Computed values

The (001) face of VTiMgO4 [P4122, No. 91] was studied in r2SCAN meta-GGA (remark: on (001), with the saddle 0.10 eV below the gas), where its dissociative adsorption barrier of gas-phase NH3 (r2SCAN) equals 0.00 eV.